Simulation summary

Compound	Space group	Theory	Result
Sn3GePb3	Cm	r2SCAN	conventional cell volume (28 atoms) 1010 Å³
VTi3N4	Cmmm	r2SCAN	conventional cell volume (16 atoms) 150.2 Å³; volume per atom 9.390 Å³
hauerite (MnS2)	Pa-3	rev-vdW-DF2	conventional cell volume 166.6 Å³; number of atoms in the cell 12
Cs4NBr	P-43m	revPBE	conventional cell volume (6 atoms) 423.4 Å³
IrZrAs	P4/nmm	PET-OMat-S (machine-learned potential)	conventional cell volume (Z = 2) 123.1 Å³
InCuTiZr	P4mm	r2SCAN	conventional cell volume 72.80 Å³; number of formula units Z 1
Cs2SiF6	Fm-3m	HSE06	conventional cell volume 733.7 Å³; number of atoms in the cell 36
Rh9Cr2W	R3m	r2SCAN	conventional cell volume (hexagonal axes, 36 atoms) 495.0 Å³
RbCa2InBr6	Amm2	r²SCAN+rVV10	conventional cell volume 645.4 Å³; number of formula units Z 2
Tl2O	R-3m	rev-vdW-DF2	conventional cell volume (hexagonal axes) 425.9 Å³; number of formula units Z 6
CuAuF6	P2_1/c	PBEsol	conventional cell volume 227.5 Å³; number of atoms in the cell 16
AgSn2Se3	Immm	r2SCAN	conventional cell volume 293.3 Å³; number of atoms in the cell 12
cuprostibite (Cu2Sb)	-	PBE	conventional cell volume 100.1 Å³; number of formula units Z 2; volume per atom 16.68 Å³
TiBa2Si2O8	P4bm	LDA	conventional cell volume 369.0 Å³; number of atoms in the cell 26
In3Cs3As2	R-3m	r2SCAN	conventional cell volume (hexagonal axes, Z = 3) 846.6 Å³
Ge2Si3	C2/m	Tersoff (force field)	conventional cell volume (20 atoms) 420.3 Å³; volume per atom 21.01 Å³